Calculations on tetragonal thallium indium diselenide [I4/mcm, No. 140] with vdW-DF2 yield a cell volume of 524.5 Å³ and a number of formula units Z of 4.

With HSE06 hybrid DFT, we obtain for tetragonal ordered In0.2Al0.8Sb [I-4m2, No. 119] a unit cell volume of 608.2 Å³ and a number of atoms in the cell of 20.

Calculations on tetragonal Ba5Sb2OTe [P4/mmm, No. 123] with r2SCAN meta-GGA yield a unit cell volume (9 atoms) of 349.2 Å³.

Calculations on PbGe2Si5 [R3m] with DFT (PBEsol) yield a unit cell volume (hexagonal axes, 24 atoms) of 544.8 Å³.

With r2SCAN+rVV10, we obtain for Ra2BiI [I41/amd] a cell volume V of 795.5 Å³ and a number of atoms in the cell of 16.

With r2SCAN meta-GGA, we obtain for cubic BiCa [Pm-3m, No. 221] a cell volume (Z = 1) of 62.02 Å³ and a volume per atom of 31.01 Å³.

Calculations on BaAu5 [P6/mmm] with DFT (PBEsol) yield a unit-cell volume (6 atoms) of 128.1 Å³ and a volume per atom of 21.35 Å³.

With DFT (PBE), we obtain for Ti2CSn MAX phase a unit cell volume (Z = 2) of 120.5 Å³.

With TPSS, we obtain for tetragonal WZrK2O6 [P4/mmm, No. 123] a volume of the unit cell (Z = 1) of 135.1 Å³.

With DFT (PBE), we obtain for trigonal TiLa3O6 [P3m1, No. 156] a conventional cell volume (10 atoms) of 149.9 Å³.

With vdW-DF3-opt2, we obtain for orthorhombic Sn3PbSe4 [Cmmm, No. 65] a cell volume V of 442.5 Å³ and a number of formula units Z of 2.

Calculations on Au7CdAg2 [C2/m] with N12 yield a volume of the conventional unit cell (20 atoms) of 349.9 Å³.